First-principles data

| crystal | method | remark | result |
|---|---|---|---|
| amorphous hafnium aluminum zirconium silicon oxynitride (Hf0.6Al0.2Zr0.14Si0.06O0.778N0.748) | r²SCAN+rVV10 | a learned potential made the glass | harmonic c_V at 100 K 0.122 J/g·K; harmonic c_V at 150 K 0.184 J/g·K; harmonic c_V at 200 K 0.234 J/g·K; harmonic c_V at 250 K 0.274 J/g·K; harmonic c_V at 300 K 0.304 J/g·K; harmonic c_V at 400 K 0.344 J/g·K |
| amorphous InZnOx (In:Zn = 90:10) | r²SCAN+rVV10 | a learned potential made the glass | harmonic c_V at 500 K 0.420 J/g·K; harmonic c_V at 600 K 0.431 J/g·K |
| amorphous In0.81Zn0.12Al0.07O1.44 | r²SCAN+rVV10 | a learned potential made the glass | harmonic c_V at 100 K 0.173 J/g·K; harmonic c_V at 150 K 0.250 J/g·K; harmonic c_V at 200 K 0.309 J/g·K; harmonic c_V at 250 K 0.352 J/g·K; harmonic c_V at 300 K 0.382 J/g·K; harmonic c_V at 400 K 0.420 J/g·K |
| amorphous Co0.73Nb0.14Fe0.13 | DFT (r2SCAN) | a learned potential made the glass | harmonic c_V at 100 K 0.222 J/g·K; harmonic c_V at 150 K 0.296 J/g·K; harmonic c_V at 200 K 0.333 J/g·K; harmonic c_V at 250 K 0.353 J/g·K; harmonic c_V at 300 K 0.364 J/g·K; harmonic c_V at 400 K 0.377 J/g·K |
| amorphous silicon-carbon-nitrogen-hydrogen (22 at.% Si, 46 at.% C, 14 at.% N and 18 at.% H, density 2.382 g/cm³) | r²SCAN+rVV10 | a learned potential made the glass | harmonic c_V at 500 K 1.19 J/g·K; harmonic c_V at 600 K 1.31 J/g·K |
| amorphous In0.72Zn0.17Al0.11O1.42 | r²SCAN+rVV10 | a learned potential made the glass | harmonic c_V at 100 K 0.177 J/g·K; harmonic c_V at 150 K 0.257 J/g·K; harmonic c_V at 200 K 0.318 J/g·K; harmonic c_V at 250 K 0.363 J/g·K; harmonic c_V at 300 K 0.395 J/g·K; harmonic c_V at 400 K 0.435 J/g·K |
| amorphous Te0.42Ge0.24Se0.24As0.1 | r²SCAN+rVV10 | a learned potential made the glass | harmonic c_V at 100 K 0.190 J/g·K; harmonic c_V at 150 K 0.220 J/g·K; harmonic c_V at 200 K 0.234 J/g·K; harmonic c_V at 250 K 0.241 J/g·K; harmonic c_V at 300 K 0.246 J/g·K; harmonic c_V at 400 K 0.250 J/g·K |
| amorphous Pb0.1Te0.9O1.9 | r²SCAN+rVV10 | a learned potential made the glass | harmonic c_V at 100 K 0.178 J/g·K; harmonic c_V at 150 K 0.241 J/g·K; harmonic c_V at 200 K 0.288 J/g·K; harmonic c_V at 250 K 0.321 J/g·K; harmonic c_V at 300 K 0.346 J/g·K; harmonic c_V at 400 K 0.378 J/g·K |